Compound	Symmetry	Case	Theory	Result
CSi₅	I4̄m2	(001) biaxial strain, ε = +2.25%	OFR2	average volume per atom 16.9 A^3/atom
Ba2PtAu	Fm-3m	-	r2SCAN	calculated band gap with SOC 0.00 eV
C₁₈H₁₀Cl₂O₂S₂	P1̄	+1.5% axial strain in the [100] direction	PET-OMAD-S+D3(BJ) (machine-learned potential)	energy relative to the unstrained structure 0.055 meV per atom; longitudinal stress in uniaxial tension (+) or compression (−) 0.078 GPa
Sc4NbTe4	C2/m	-	PBEsol	lowest q = 0 optical phonon frequency ν_opt (minus sign if imaginary) 59.99 cm^-1